{"compound": "TbY3O6", "space_group": "No. 206", "method": "DFT-HSE06", "unit cell volume [Å³]": 1194, "number of atoms in the cell": 80, "volume per atom [Å³]": 14.93}
{"compound": "TiZrVS6", "space_group": "No. 156", "method": "rev-vdW-DF2", "unit-cell volume [Å³]": 174.0, "number of atoms in the cell": 9}
{"compound": "Pt2SiGe2", "space_group": "No. 8", "method": "DFT-HSE06", "cell volume [Å³]": 365.5, "number of formula units Z": 4, "volume per atom [Å³]": 18.28}
{"compound": "Sn", "space_group": "P43212", "method": "DFT-PBE", "cell volume V [Å³]": 380.2, "number of atoms in the cell": 12}